Computed values

| formula | symmetry | theory | remark | magnetic moment per formula unit [μB] |
|---|---|---|---|---|
| FeNbSe$_{4}$ (iron niobium selenide) | P$\bar{6}$m2 | rev-vdW-DF2 | another spin order may be lower | 1.52 |
| Sc$_{2}$SeO$_{6}$ | P2$_{1}$2$_{1}$2$_{1}$ | r2SCAN | - | 0.00 |
| Tl4Al2SiTe2S5 | P-1 | r2SCAN+rVV10 | - | 0.00 |
| B2 NiAl | - | r2SCAN | - | 0.00 |
| BaSr2Ca4 | P3m1 | r2SCAN | - | 0.02 |
| K$_{2}$CoTe$_{2}$O$_{6}$ | C2/m | r2SCAN | - | 0.00 |
| CuN$_{3}$ (copper nitride) | I4$_{1}$/amd | r2SCAN | - | 0.00 |
| SrPd$_{2}$P$_{4}$ (strontium palladium phosphide) | I4/mmm | r2SCAN | - | 0.00 |
| AmClF$_{2}$ | Cmcm | r2SCAN | - | 6.0 |
| Ir$_{3}$BSb | P2$_{1}$/m | r2SCAN+rVV10 | - | 0.00 |
| Ag$_{2}$Cl$_{8}$Ir | #12 | r2SCAN+rVV10 | - | 1.00 |
| intermetallic UHg$_{2}$ | P6/mmm | PBEsol | other calculations of this phase find no net moment | 3.15 |
| WOCl$_{4}$ | I4 | r2SCAN+D4 | - | 0.00 |
| α-quartz GeO$_{2}$ | P3$_{1}$21 | r2SCANh | - | 0.00 |
| LaNiO$_{3}$ (lanthanum nickel oxide) | P2$_{1}$/m | r2SCAN | - | 0.00 |
| Li$_{2}$Ca$_{2}$NdYF$_{12}$ | P3 | r2SCAN0 | 4f moments left out | 0.00 |
| Ta$_{2}$Re$_{2}$S$_{3}$Te$_{5}$ | P3m1 | r2SCAN+rVV10 | doubtful; another spin order may be lower | 2.32 |
| intermetallic FePt$_{2}$Ni | P$\bar{6}$m2 | r2SCAN | another spin order may be lower | 4.50 |
| Zr3TlO | Cmcm | r2SCAN | - | 0.00 |
| Cu$_{2}$CdSiTeS$_{3}$ | Pmn2$_{1}$ | r2SCAN | - | 0.00 |
| HoFeSi3 | I4mm | r2SCAN | 4f moments left out | 0.00 |
| PF$_{3}$ | R$\bar{3}$ | HSE06+D3 | - | 0.00 |
| ZnGa$_{2}$SiAs$_{4}$ | P$\bar{4}$2m | r2SCAN | - | 0.00 |
| chalcopyrite AgFeSe$_{2}$ | - | PBE+D3 | in its own antiferromagnetic order | 0.00 |
| TlLi<sub>3</sub>N | No. 156 | r2SCAN+rVV10 | - | 0.00 |
| Cr$_{2}$B$_{9}$P$_{13}$ | P3m1 | r2SCAN | - | 0.00 |
| Bi$_{2}$GeTe$_{4}$ | R$\bar{3}$m | vdW-DF3-opt2 | - | 0.00 |
| intermetallic ScTaFe$_{3}$Pt$_{3}$ | P$\bar{4}$m2 | LDA | another spin order may be lower | 5.68 |
| intermetallic Y$_{2}$Ir$_{3}$Al | R$\bar{3}$m | r2SCAN | - | 0.00 |
| NaAgAl2O4 | P21 | r2SCAN+rVV10 | - | 0.00 |
| Lu$_{2}$W$_{3}$O$_{12}$ (lutetium tungsten oxide) | P$\bar{4}$m2 | PBE | - | 0.00 |
| CsAuTe (cesium gold telluride) | Pnma | r2SCAN | - | 0.00 |